Simulation summary

Within the study of doping limits (r2SCAN, against HSE06's band edges), Sr2Zr7O16 [R-3, No. 148] is found to have a p-type doping limit above the valence-band top of 1.66 eV and a n-type doping limit below the conduction-band bottom of 0.53 eV.
Within the study of doping limits (r2SCAN, against HSE06's band edges), BaZnO2 [Cmcm] is found to have a p-type doping limit above the valence-band top of 0.31 eV and a n-type doping limit below the conduction-band bottom of 0.43 eV.
Within the study of doping limits (r2SCAN, against HSE06's band edges), scheelite ZrGeO4 is found to have a p-type doping limit above the valence-band top of 1.20 eV.
Mg2GeSe4 [Pnma, No. 62] was studied in the study of doping limits (r2SCAN, against HSE06's band edges), where its p-type doping limit above the valence-band top equals 0.15 eV, its n-type doping limit below the conduction-band bottom equals 0.32 eV and its lower doping limit equals 0.15 eV.